Computed values

Bi$_{2}$F$_{8}$Sr (C2/m, monoclinic); DFT (r2SCAN); field gradient Vzz (Sr) 5.80 ×10²¹ V/m²; field gradient's asymmetry (Sr) 0.07; quadrupole coupling size (Sr) 42.7 MHz; highest NQR line (Sr) 7.12 MHz; field gradient Vzz (Bi) 9.50 ×10²¹ V/m²; field gradient's asymmetry (Bi) 0.51
Ni2TiAl (Fm-3m); DFT (r2SCAN); shear modulus 71.4 GPa; Young's modulus 189 GPa; Poisson ratio 0.33; density 6.39 g/cm³; hydrostatic bulk modulus 181 GPa; universal anisotropy index 1.0; vs expt.: density = 6.38 g/cm³ (DO3); Ni2TiAl (phase not stated): Young's modulus = 262.3 GPa (reaction phase in brazed joint, nanoindentation)
Au$_{2}$CaSi$_{2}$ (I4/mmm, tetragonal); DFT (r2SCAN); superconducting gap 0.020 meV; London penetration depth 41 nm; coherence length 7200 nm; Sommerfeld coefficient with phonon enhancement 4.1 mJ/(K² mol of formula units); states of both spins at Fermi level 0.25 per eV per atom; plasma energy 5.7 eV
crystalline Ti$_{3}$WN$_{4}$ electrode on a-Al$_{2}$O$_{3}$, interfacial oxygen 2 nm⁻²; r2SCAN with HSE06 band edges (remark: a learned potential made the glass; doubtful); hole barrier 4.343 eV
GaNbO$_{4}$ (gallium niobate) (Pnc2, orthorhombic); DFT (r2SCAN); lowest optical phonon at the zone centre (negative if imaginary) 119.2 cm⁻¹; mean lattice thermal conductivity at 300 K 5.178 W/(m K); mean lattice thermal conductivity at 300 K with a single isotope of each element 5.186 W/(m K)
As$_{2}$Sb$_{2}$Se$_{3}$Te$_{3}$ (P2/m, monoclinic); DFT (LDA); volume 26.9 Å³/atom
CoAuS2 (R-3m); DFT (r2SCAN); hole mass (in the ab plane) 1.4 m_e; hole mass (along c) 0.61 m_e
beta-PtTi; DFT (r2SCAN); energy of formation -0.83 eV/atom
FrCuUTe3 (Cmcm); r2SCAN+rVV10; energy above hull 0.0 meV/atom; density 7.06 g/cm³; formation energy with spin-orbit coupling -0.947 eV/atom
CaClI (C2/m, monoclinic), +3% uniaxial deformation along [001], cell otherwise fixed; HSE06+D3; lowest optical phonon at the zone centre (negative if imaginary) 44.78 cm⁻¹
YCo2P2 (I4/mmm); HSE12s; volume 13.7 Å³/atom
Al$_{2}$C$_{2}$Nb (R$\bar{3}$m, rhombohedral); DFT (r2SCAN); lowest optical phonon at the zone centre (negative if imaginary) 198.9 cm⁻¹
NaAgCu2Se2 (P-3m1); DFT (r2SCAN); nearest neighbours (Cu–Se) 2.40 Å; nearest neighbours (Ag–Cu) 2.80 Å; nearest neighbours (Na–Se) 3.06 Å
FeP$_{2}$RuSc (I$\bar{4}$m2, tetragonal); DFT (r2SCAN) (remark: metallic, and in good metals electrons carry most of the heat); bulk over shear modulus 1.82; longitudinal sound speed 7.25 km/s; transverse sound speed 4.08 km/s; mean sound speed 4.54 km/s; Debye temperature 565 K; minimum lattice thermal conductivity 1.5 W/(m K)
Cu$_{2}$RbS$_{4}$Ta (Ama2, orthorhombic); strained cells' levels (r2SCAN, without spin-orbit coupling); electrons' deformation potential 1.3 eV
spinel magnesium scandium selenide(111) surface, terminated by a half-occupied layer of Sc over Mg, from the bulk band edges; DFT (r2SCAN); surface ionization energy 5.43 eV
CHf$_{2}$N$_{2}$Zr(001) surface (Immm, orthorhombic), 9.7-Å-thick slab; optB88-vdW (remark: doubtful: it includes the strain energy of another functional's geometry); surface energy 3.10 J/m2
MgSr$_{2}$Te$_{3}$ (P$\bar{3}$m1, trigonal), P$\bar{3}$m1 ordering, 33% unlike pairs; mTASK; calculated band gap 3.29 eV
In2Ti2O7 (C2/m), +2% biaxial strain in the (001) plane, other dimensions held; DFT (r2SCAN) (remark: doubtful: two programs disagree under PBEsol); energy relative to the unstrained cell 10.32 meV/atom
4H-SiC with an a-B$_{0.9}$Sc$_{0.1}$O$_{1.29}$N$_{0.14}$ overlayer; dielectric-dependent PBE0 (remark: a learned potential made the glass); calculated insulator gap 8.702 eV
As$_{2}$CdHg$_{4}$I$_{4}$ (P2$_{1}$, monoclinic); r2SCAN+rVV10; energy of formation -0.32 eV/atom
RhTe5 (Cmmm); r2SCAN+rVV10; states at the Fermi level per eV per atom of its element (Rh 4d) 0.40; states at the Fermi level per eV per atom of its element (Te 5s) 0.025; states at the Fermi level per eV per atom of its element (Te 5p) 0.32
Co$_{2}$La$_{9}$Pb$_{3}$(01$\bar{1}$1) surface (P$\bar{3}$m1, trigonal), spin-restricted; DFT (r2SCAN); surface energy 0.71 J/m2
WP (tungsten phosphide) (P$\bar{6}$m2, hexagonal); DFT (r2SCAN); net moment 0.00 μB/atom